As2 B1 Ga1 [R3m], -2.25% (0001) biaxial strain; MACE-MPA-0+D3(BJ) (machine-learned potential); strain energy per atom 7.724 meV/atom; ⟨σ$_{∥}$⟩ (tension positive) -2.988 GPa
GaB2P3 [P3m1]; DFT (PBEsol); lattice parameter a 3.391 Å; unit-cell edge length c 8.515 Å; ρ 3.608 g/cm^3; average nearest-neighbor distance 2.018 Å